Calculated properties

r2SCAN+rVV10 predicts that Sn₂Sb₂Te₅ (P3̄m1, #164) has an rms atomic displacement of tin per Cartesian direction at 0 K of 0.045 Å, an rms atomic displacement of antimony per Cartesian direction at 0 K of 0.045 Å and an rms atomic displacement of tellurium per Cartesian direction at 0 K of 0.041 Å.
r2SCAN+rVV10 predicts that Ba2MnZrSe5 (Cmc21) has an rms atomic displacement of barium per Cartesian direction at 0 K of 0.041 Å, an rms atomic displacement of manganese per Cartesian direction at 0 K of 0.052 Å, an rms atomic displacement of zirconium per Cartesian direction at 0 K of 0.043 Å and an rms atomic displacement of selenium per Cartesian direction at 0 K of 0.045 Å.
r2SCAN+rVV10 gives Sr₂SiTe₂Se₂ (P2₁/m, #11) an rms atomic displacement of strontium per Cartesian direction at 0 K of 0.049 Å, an rms atomic displacement of silicon per Cartesian direction at 0 K of 0.050 Å, an rms atomic displacement of tellurium per Cartesian direction at 0 K of 0.046 Å and an rms atomic displacement of selenium per Cartesian direction at 0 K of 0.046 Å.
r2SCAN gives BiScO₄ (Cmmm, #65) an rms atomic displacement of bismuth per Cartesian direction at 0 K of 0.027 Å, an rms atomic displacement of scandium per Cartesian direction at 0 K of 0.041 Å and an rms atomic displacement of oxygen per Cartesian direction at 0 K of 0.057 Å.
r2SCAN+U predicts that Mn₂VO₅ (C2/c, #15) has an rms atomic displacement of manganese per Cartesian direction at 0 K of 0.043 Å, an rms atomic displacement of vanadium per Cartesian direction at 0 K of 0.037 Å and an rms atomic displacement of oxygen per Cartesian direction at 0 K of 0.061 Å.
r2SCAN gives Na₄Al₃Ge₃O₁₂I (P4̄3n, #218) an rms atomic displacement of sodium per Cartesian direction at 0 K of 0.070 Å, an rms atomic displacement of aluminum per Cartesian direction at 0 K of 0.045 Å, an rms atomic displacement of germanium per Cartesian direction at 0 K of 0.037 Å, an rms atomic displacement of oxygen per Cartesian direction at 0 K of 0.062 Å and an rms atomic displacement of iodine per Cartesian direction at 0 K of 0.055 Å.
r2SCAN predicts that TaO(PO4) (P4/n) has an rms atomic displacement of tantalum per Cartesian direction at 0 K of 0.026 Å, an rms atomic displacement of phosphorus per Cartesian direction at 0 K of 0.037 Å and an rms atomic displacement of oxygen per Cartesian direction at 0 K of 0.057 Å.
r2SCAN+rVV10 predicts that KBiGeS₄ (P2₁/c, #14) has an rms atomic displacement of potassium per Cartesian direction at 0 K of 0.070 Å, an rms atomic displacement of bismuth per Cartesian direction at 0 K of 0.039 Å, an rms atomic displacement of germanium per Cartesian direction at 0 K of 0.043 Å and an rms atomic displacement of sulfur per Cartesian direction at 0 K of 0.059 Å.